Calculated properties

BeTi₄B₂ (P2₁/c) by r²SCAN -> largest atomic moment 0.30 μB, magnetisation 0.00 T, size of the spin polarisation at Fermi level 0.00 %, lead of parallel spins over the best other order -6 meV per magnetic atom
Y₃B₂ (Pmma) by r²SCAN (remark: the magnetic order is undecided) -> largest atomic moment 0.45 μB, magnetisation 0.15 T, size of the spin polarisation at Fermi level 2 %, lead of parallel spins over the best other order 0.0 meV per magnetic atom
antiperovskite AlCe₃N by r²SCAN (remark: the magnetic order is undecided) -> largest atomic moment 0.79 μB, magnetisation 0.00 T, size of the spin polarisation at Fermi level 0.00 %, lead of parallel spins over the best other order 0.0 meV per magnetic atom
hcp Fe (P63/mmc) by r²SCAN -> largest atomic moment 2.87 μB, magnetisation 2.65 T, size of the spin polarisation at Fermi level 74 %, lead of parallel spins over the best other order 110 meV per magnetic atom; vs experiment: Fe (Im-3m): saturation magnetisation 2.15 T (purified); Fe (γ (fcc)): ordered moment 0.7 μB (for Fe, precipitates in fcc copper, 1.5-4.6 K, neutron diffraction)
Fe₇B₃ (P6₃mc) by GGA-PBEsol -> largest atomic moment 1.75 μB, magnetisation 1.54 T, size of the spin polarisation at Fermi level 8 %, lead of parallel spins over the best other order 47 meV per magnetic atom
LaNb2O6 (Pmma) by r²SCAN (remark: the magnetic order is undecided) -> largest atomic moment 0.10 μB, magnetisation 0.04 T, size of the spin polarisation at Fermi level 52 %, lead of parallel spins over the best other order 3 meV per magnetic atom
SrRhO3 (Pnma) by r²SCAN -> largest atomic moment 0.50 μB, magnetisation 0.19 T, size of the spin polarisation at Fermi level 100 %, lead of parallel spins over the best other order 27 meV per magnetic atom
Ru₂Tb₅O₁₂ (C2/m) by r²SCAN (remark: 4f moments left out) -> largest atomic moment 1.34 μB, magnetisation 0.00 T, lead of parallel spins over the best other order -14 meV per magnetic atom
V₂ScO₄ (I4₁/amd) by r2SCAN+U -> largest atomic moment 1.84 μB, lead of parallel spins over the best other order -90 meV per magnetic atom
Co₃RbO₆ (C2/m) by r²SCAN -> largest atomic moment 0.90 μB, magnetisation 0.00 T, lead of parallel spins over the best other order -25 meV per magnetic atom
Co₄Cu₃O₇ (P3̄m1) by r2SCAN+U -> largest atomic moment 2.31 μB, magnetisation 0.00 T, lead of parallel spins over the best other order -130 meV per magnetic atom
Mn₂Te₃O₈ (C2/c) by r²SCAN -> largest atomic moment 4.10 μB, magnetisation 0.00 T, lead of parallel spins over the best other order -21 meV per magnetic atom